Formula  Space group  Theory  Result
cubic RbCdF3  No. 221  PET-OMAD-S (machine-learned potential)  unit cell volume 86.19 Å³; number of atoms in the cell 5
MgSc2HfO6  No. 146  PBEsol  unit cell volume (hexagonal axes, Z = 3) 344.3 Å³
NdTe3  No. 63  rev-vdW-DF2  unit cell volume (Z = 4) 500.0 Å³; volume per atom 31.25 Å³
HgSe  P63/m  r²SCAN+rVV10  unit cell volume 415.2 Å³; number of formula units Z 6
Mg2AlNbO6  No. 146  HSE06  unit cell volume (hexagonal axes, 30 atoms) 300.1 Å³
GaAl4N5  I-4  PBEsol  unit cell volume 213.1 Å³; number of formula units Z 2
simple cubic Sb  -  PET-OMat-S (machine-learned potential)  unit cell volume (1 atom) 29.62 Å³
HfPtCu2  No. 123  r2SCAN  unit cell volume 60.17 Å³; number of formula units Z 1
ScBa2TaO6  P4/mmm  PBEsol  unit cell volume 139.3 Å³; number of atoms in the cell 10
MgCr2O7  No. 6  PBE  unit cell volume 592.0 Å³; number of formula units Z 2
Hf3PtS3Se5  No. 156  r²SCAN+rVV10  unit cell volume 278.1 Å³; number of formula units Z 1
HgCuSTe  No. 115  MACE-MPA-0 (machine-learned potential)  unit cell volume (8 atoms) 208.6 Å³
In2GaP2As  No. 119  LDA  unit cell volume (12 atoms) 289.7 Å³
Cd4LaY  No. 216  r²SCAN+SOC  unit cell volume (Z = 4) 598.9 Å³
C6HBr2N3O6  No. 5  r²SCAN+rVV10  unit cell volume (36 atoms) 490.6 Å³; volume per atom 13.63 Å³
K2ScInI4Br2  No. 2  LDA  unit cell volume (Z = 1) 367.4 Å³; volume per atom 36.74 Å³